cubic PdAu₂In in F4̄3m / DFT-PBEsol / wavenumber of the lowest-lying optical phonon at the Brillouin zone centre (negative if imaginary) 97.25 cm^-1
SnGeO4 in Cmmm, Tm on Sn's site / r2SCAN with HSE06 band edges (remark: further charges may be stable) / full width at half maximum of the emission band at 300 K for electron capture at charge 0 0.66 eV
trigonal CrFe₂ in P3̄m1 / DFT-r2SCAN / ratio of absorption cross-section to particle volume for a small sphere suspended in water at wavelengths of 400 to 700 nm 8.9 μm²/μm³ / ratio of absorption cross-section to particle volume for a small sphere suspended in water at wavelengths of 700 to 1350 nm 4.1 μm²/μm³
ZnGa6SiN8 in P-42m / HISS+SOC / calculated energy gap 3.9 eV
tetragonal Nb₂RhPd in P4/mmm / DFT-r2SCAN / N(EF) 0.83 per eV per atom
MgCu2-type ScFe₂ / DFT-r2SCAN / modulus of elasticity in shear 65.3 GPa / Young modulus 164 GPa / Poisson coefficient 0.26 / crystal density 5.96 g/cm^3 / bulk modulus of elasticity 113 GPa / universal anisotropy index (5G_V/GR + KV/KR − 6) 0.20
Zn2TiO4 in Imma, holes / HSE06 + SOC / thermopower S with 1e+18 carriers/cm³ at 300 K 558 μV K⁻¹ / thermopower S with 1e+19 carriers/cm³ at 300 K 361 μV K⁻¹ / thermopower S with 1e+20 carriers/cm³ at 300 K 175 μV K⁻¹ / thermopower S with 1e+21 carriers/cm³ at 300 K 57 μV K⁻¹
rhombohedral Zr₂Cu₂Zn₁₅ in R3̄m / DFT-r2SCAN / bulk resistivity times mean free path along the axis where the product is largest 19.0 ×10⁻¹⁶ Ω m²
hexagonal HfMoP(112̄1) surface in P6̄2m / DFT-r2SCAN / surface energy 2.3 J m-2
hexagonal MgPtO₃ in P6₃22 / r2SCAN+D3(BJ) / static dielectric constant ε0 11
vanadium aluminium carbide MAX phase, -3% [112̄0] uniaxial strain, lateral dimensions fixed / PET-MAD-S 1.6 (machine-learned potential) (remark: without LO-TO splitting) / highest phonon wavenumber at q = 0 (without LO–TO splitting) 731 cm^-1
Ca2Mg3Au2 in C2/m / DFT-r2SCAN / ratio of absorption cross-section to particle volume for a small sphere suspended in water at wavelengths of 400 to 700 nm 25 μm²/μm³ / ratio of absorption cross-section to particle volume for a small sphere suspended in water at wavelengths of 700 to 1350 nm 3.8 μm²/μm³
Sc4ZrRh in P4/mmm / PET-OMat-S (machine-learned potential) / wavenumber of the lowest-lying optical phonon at the Brillouin zone centre (negative if imaginary) 63.39 cm^-1
monoclinic PbNpO₂(TeO₃)₂ in C2/m / r2SCAN+rVV10 / magnetic moment per atom 0.0 μB/atom
tetragonal WFe₃Al₂ in P4/mmm / DFT-r2SCAN / antiferromagnetic ordering temperature 779 K / mean-field estimate of the ordering temperature 1060 K / θCW -963 K / energy span of the magnon dispersion 368 meV / maximum spin wave speed c_max 89 km s⁻¹
orthorhombic InGaAsSb in Pmm2, neutral arsenic interstitial (Asᵢ), 24 atoms per supercell / DFT-HSE06 / calculated HOMO-LUMO energy gap ΔEHL 0.000 eV